DFT results

Formula & Symmetry & Case & Functional & Remark & Result \\
\hline
Nb4Co5As5 & I-4 & - & r²SCAN & - & mean Bader charge on niobium atoms 1.31 e; mean Bader charge on cobalt atoms -0.41 e; mean Bader charge on arsenic atoms -0.64 e \\
Sc2C & Fd-3m & - & r²SCAN & - & calculated band gap 0.0 eV \\
CoTi3TaO10 & P-1 & - & r²SCAN+U & - & calculated band gap 2.0 eV \\
amorphous Si20S53Te27 & - & - & r²SCAN+rVV10 & a learned potential made the glass & material density 3.159 g cm⁻³; Young's modulus of elasticity 13.288 GPa; ⟨CN⟩ 2.480; avg. bond length 2.293 angstrom; formation energy per atom -0.342 eV/atom \\
CaCoP & P213 & - & r²SCAN & - & V/N 17 Å³/atom \\
BaNiIn & P63/mmc & - & LDA & - & DOS within ~0.2 eV of EF 0.862 states/eV per atom \\
Ba4SrF10 & I4/m & (312)-oriented surface, Ba4SrF10 termination above Ba4SrF10, from the bulk band edges & r²SCAN & - & surface electron affinity -0.2 eV \\
Co2Al3Si & P4/nmm & - & r²SCAN & - & modulus of rigidity 24 GPa; Young's modulus of elasticity 68 GPa \\